Calculated properties

[rev-vdW-DF2] HfO3 (space group Cmcm), under biaxial strain of -1% in the (010) plane: median energy of the optical transitions = 9.202 eV, energy relative to the unstrained cell = 2.704 meV/atom, mean in-plane stress, positive in tension = -3.401 GPa
[PET-OMat-S (machine-learned potential)] TiFeP (space group P-62m): energy of formation = -1.03 eV per atom
[RPA on RPBE's orbitals, for r2SCAN's lowest face] half-Heusler HfNiSn: surface energy by the RPA = 2.17 J/m²
[r2SCAN+U+rVV10] Cs2MnAuBr6 (space group I4/mmm): effective density of valence states at 300 K = 6.2e+19 per cm³, distance to the next valence band of its spin = 0.75 eV, distance to the valence top of the other spin = 0.02 eV
[r2SCAN+rVV10] Ca2SeS (space group P3m1): energy of formation = -2.38 eV per atom
[Boltzmann equation in r2SCAN] ordered Cd0.25Zn0.75O (space group P3m1): share of the lattice thermal conductivity that is tunnelling between modes at 300 K by the Boltzmann equation in r2SCAN = 1.02 %, ratio of the best direction's lattice thermal conductivity to the worst's at 300 K by the Boltzmann equation in r2SCAN = 2.14, lattice thermal conductivity in its worst direction at 300 K by the Boltzmann equation in r2SCAN = 7.17 W/(m K), mean width of the phonons, as a share of their frequency, at 300 K by the Boltzmann equation in r2SCAN = 1.22 %, mean lattice thermal conductivity in r2SCAN at 300 K = 12.6 W/(m K)
[DFT-r2SCAN] CoNb3Te6 (space group P6322): energy of formation = -0.45 eV per atom
[DFT-r2SCAN] LaAu4Ga (space group Cmcm): width of hyperbolic range = 0.00 eV, mean interband ε2 from 800 to 2500 nm = 48
[RPBE] DyMgAg (space group P-62m), (11-21) slab: adsorption energy of H by RPBE = -0.756 eV, adsorption energy of CO by RPBE = -1.45 eV, adsorption energy of H less that of CO by RPBE = 0.69 eV
[HSE06 + spin-orbit coupling] Sr2NbN3 (space group C2/c), electrons in the conduction band: Seebeck coefficient at 900 K (doping 1e+18 per cm³) = -789 μV/K, Seebeck coefficient at 900 K (doping 1e+19 per cm³) = -591 μV/K, Seebeck coefficient at 900 K (doping 1e+20 per cm³) = -392 μV/K, Seebeck coefficient at 900 K (doping 1e+21 per cm³) = -194 μV/K
[DFT-r2SCAN] LiTa3O8 (space group C2/c), neutral Li vacancy, Li-rich: defect formation energy = 5.90 eV
[r2SCAN+U] CaLaTi2O6 (space group Pc): energy above hull = 0.0 meV/atom, density = 5.18 g/cm³
[r2SCAN+rVV10 with HSE06 band edges] SnS2 monolayer/Pt(110) interface (remark: the sheet didn't stay whole; this method failed a lab check: a barrier's change between two contacts, against spectra): electron barrier = 0.293 eV, hole barrier = 2.17 eV
[revTPSS] C15 ScCo2: lattice constant a = 6.808 Å [expt.: a = 6.928 Å (MgCu2 type)]
[r2SCAN+rVV10] chalcopyrite CuAlTe2: mean electron mass = 0.41 electron masses
[DFT-r2SCAN] Sc4Mg3Al (space group R-3m): volume = 22.0 Å³ per atom
[r2SCAN + spin-orbit coupling] BaSc2S4 (space group Pnma), electrons in the conduction band: Seebeck coefficient at 900 K (doping 1e+18 per cm³) = -592 μV/K, Seebeck coefficient at 900 K (doping 1e+19 per cm³) = -395 μV/K, Seebeck coefficient at 900 K (doping 1e+20 per cm³) = -205 μV/K, Seebeck coefficient at 900 K (doping 1e+21 per cm³) = -73 μV/K
[DFT-r2SCAN] Pt3Si (space group P4/mbm): permittivity at 633 nm (ε1) = 2.5, permittivity at 633 nm (ε2) = 28
[r2SCAN+rVV10 shifted to the HSE06 gap] C12H8Br2GeN2 (space group C2/c): calculated onset above band gap = 0.12 eV, onset of direct absorption at 10 per μm = 3.46 eV, direct absorption at 589 nm = 0.00 per μm, efficiency of an ideal solar cell 0.5 μm thick by direct absorption = 13.0 %
[DFT-r2SCAN] TiPd6Sb (space group P4/mmm): mean Bader charge (Ti) = 1.59 e, mean Bader charge (Pd) = -0.36 e, mean Bader charge (Sb) = 0.58 e
[r2SCAN+rVV10] amorphous lanthanum silicon zirconium oxide (Si/(La+Si+Zr) = 0.19, Zr/(La+Si+Zr) = 0.15) (remark: a learned potential made the glass): density = 5.55 g/cm³
[DFT-r2SCAN] V2Ni8Rh (space group C2/m): bulk modulus = 230 GPa
[DFT-r2SCAN] Hf3Au2Al4 (space group C2/m): plasma frequency = 3.57 eV, rms Fermi velocity = 4.63 ×10⁵ m/s, resistivity times mean free path = 19.1 ×10⁻¹⁶ Ω m², lowest plasma frequency = 2.76 eV, highest plasma frequency = 4.62 eV, resistivity times mean free path along best axis = 13.1 ×10⁻¹⁶ Ω m²
[r2SCAN+rVV10 shifted to the HSE06 gap] Pb3As2Te6 (space group R-3m): refractive index at 589 nm (across c) = 4.51, refractive index at 589 nm (along c) = 5.05